First-principles data

1. Mn₃Fe₂WP₆O₂₄ (space group #1): r²SCAN+U log moment slope with log volume 0.09, hydrostatic bulk modulus 91.5 GPa
2. Cu2ScGaO4 (space group P-3m1), at 300 K: r2SCAN meta-GGA cubic forces at classical thermal displacements percent of harmonic 18, four phonon percent of heat carrying phonons scattering 11, tunnelling percent of conductivity 2
3. Si₀.₄Al₀.₃₁Hf₀.₂₉O₀.₉₄₂N₀.₆₀₂ glass: r²SCAN+rVV10 (remark: a learned potential made the glass) harmonic heat capacity (100 K) 0.144 J/(g K), harmonic heat capacity (150 K) 0.234 J/(g K), harmonic heat capacity (200 K) 0.312 J/(g K), harmonic heat capacity (250 K) 0.377 J/(g K), harmonic heat capacity (300 K) 0.429 J/(g K), harmonic heat capacity (400 K) 0.504 J/(g K)
4. Ga₂Rh₂ZrHfMg₂ (space group #115), P-4m2 order with 100% unlike pairs: r2SCAN meta-GGA volume 17 Å³/atom
5. V6AuGe (space group Pm-3): r2SCAN meta-GGA interband ε2 (3 eV) 19, interband ε2 (5 eV) 8.7
6. ZnBa₃ON₂ (space group #123): r²SCAN + spin-orbit coupling (remark: The undoped crystal's own electrons and holes change the coefficient by 10 μV/K or more up to 10¹⁸ per cm³ at 600 K and up to 10¹⁹ at 900 K, and the second set's often at heavier doping and lower temperature too. Those values, of which some even have their sign reversed, hang on the gap, and on giving electrons and holes the same relaxation time. r2SCAN usually makes a gap too narrow. HSE06 gives these bands a gap of 1.21 eV) undoped Seebeck coefficient (a, 300 K) 162 μV/K, undoped Seebeck coefficient (a, 600 K) 97 μV/K, undoped Seebeck coefficient (a, 900 K) 61 μV/K, undoped Seebeck coefficient (c, 300 K) -755 μV/K, undoped Seebeck coefficient (c, 600 K) -507 μV/K, undoped Seebeck coefficient (c, 900 K) -400 μV/K
7. MoS4 (space group Pm): HSE06 hybrid DFT computed least direct gap 2.17 eV, computed band gap with spin-orbit coupling 2.04 eV [measured: MoS4 (amorphous): optical gap 1.55 eV (film, S/Mo ratio approximately 4, pulsed laser deposited, Tauc plot)]
8. BaSr3Sn4O12 (space group Pm): r²SCAN shifted to the HSE06 gap refractive index at 589 nm (nearly perpendicular to the ab plane) 1.98, refractive index at 589 nm (along b) 1.99, refractive index at 589 nm (at 4° from a) 1.99
9. strontium indium bismuth nitride (Sr₂InBiN) (space group #123): r²SCAN+rVV10 (remark: metallic, and in good metals electrons carry most of the heat) bulk over shear modulus 1.42, longitudinal sound speed 3.97 km/s, transverse sound speed 2.39 km/s, mean sound speed 2.64 km/s, Debye temperature 266 K, minimum lattice thermal conductivity 0.56 W/(m K)
10. Ti-Nb-Cr compound TiNbCr₄ (space group #216): r2SCAN meta-GGA permittivity at 633 nm (ε1) -0.56, permittivity at 633 nm (ε2) 54
11. SrRhSi3 (space group I4mm): rev-vdW-DF2 formation energy -0.6 eV/atom
12. SrCu2(SeO3)2Cl2 (space group P21): r2SCAN meta-GGA electron effective mass 5.40 m_e